Computed values

compound & symmetry & functional & remark & result \\
\hline
monoclinic Y$_{3}$PO$_{3}$ & C2/m & r2SCAN with spin–orbit coupling & - & intrinsic carrier conc. (T = 900 K) 1.4e+16 per cm³ \\
monoclinic NbSeCl$_{3}$ & P2/c & HSE06 with spin–orbit coupling & - & intrinsic carrier conc. (T = 900 K) 5.3e+15 per cm³ \\
KCd4As3 & R-3m & r2SCAN with spin–orbit coupling & The undoped crystal's own electrons and holes change the coefficient by 10 μV/K or more up to 10¹⁹ per cm³ at 300 K, up to 10²⁰ at 600 K and up to 10²⁰ at 900 K, and the second set's often at heavier doping and lower temperature too. Those values, of which some even have their sign reversed, hang on the gap, and on giving electrons and holes the same relaxation time. r2SCAN usually makes a gap too narrow & intrinsic carrier conc. (T = 300 K) 4.2e+18 per cm³; intrinsic carrier conc. (T = 600 K) 1.4e+19 per cm³; intrinsic carrier conc. (T = 900 K) 2.8e+19 per cm³ \\
Ag3SbS4 & I-42m & r2SCAN with spin–orbit coupling & The undoped crystal's own electrons and holes change the coefficient by 10 μV/K or more up to 10¹⁹ per cm³ at 600 K and up to 10¹⁹ at 900 K, and the second set's often at heavier doping and lower temperature too. Those values, of which some even have their sign reversed, hang on the gap, and on giving electrons and holes the same relaxation time. r2SCAN usually makes a gap too narrow. HSE06 gives these bands a gap of 1.16 eV & intrinsic carrier conc. (T = 300 K) 9.1e+14 per cm³; intrinsic carrier conc. (T = 600 K) 3.4e+17 per cm³; intrinsic carrier conc. (T = 900 K) 3.6e+18 per cm³ \\
trigonal Ge$_{3}$Te$_{2}$Se & P$\bar{3}$m1 & r2SCAN with spin–orbit coupling & The undoped crystal's own electrons and holes change the coefficient by 10 μV/K or more up to 10¹⁸ per cm³ at 300 K, up to 10¹⁹ at 600 K and up to 10²⁰ at 900 K, and the second set's often at heavier doping and lower temperature too. Those values hang on the gap, and on giving electrons and holes the same relaxation time. r2SCAN usually makes a gap too narrow. HSE06 gives these bands a gap of 0.29 eV & intrinsic carrier conc. (T = 300 K) 3.7e+17 per cm³; intrinsic carrier conc. (T = 600 K) 4.2e+18 per cm³; intrinsic carrier conc. (T = 900 K) 2e+19 per cm³ \\
monoclinic Sn$_{2}$SeS$_{3}$ & Cm & r2SCAN with spin–orbit coupling & The undoped crystal's own electrons and holes change the coefficient by 10 μV/K or more up to 10¹⁸ per cm³ at 900 K, and the second set's often at heavier doping and lower temperature too. Those values hang on the gap, and on giving electrons and holes the same relaxation time. r2SCAN usually makes a gap too narrow. HSE06 gives these bands a gap of 1.79 eV & intrinsic carrier conc. (T = 900 K) 7.3e+16 per cm³ \\
orthorhombic ZnScRhO$_{4}$ & Imma & r2SCAN with spin–orbit coupling & The undoped crystal's own electrons and holes change the coefficient by 10 μV/K or more up to 10¹⁸ per cm³ at 900 K, and the second set's often at heavier doping and lower temperature too. Those values hang on the gap, and on giving electrons and holes the same relaxation time. r2SCAN usually makes a gap too narrow. HSE06 gives these bands a gap of 2.66 eV & intrinsic carrier conc. (T = 600 K) 1.3e+15 per cm³; intrinsic carrier conc. (T = 900 K) 1.2e+17 per cm³ \\
rhombohedral NaCu$_{3}$Te$_{2}$ & R$\bar{3}$m & HSE06 with spin–orbit coupling & - & intrinsic carrier conc. (T = 600 K) 5.1e+15 per cm³; intrinsic carrier conc. (T = 900 K) 1.7e+17 per cm³ \\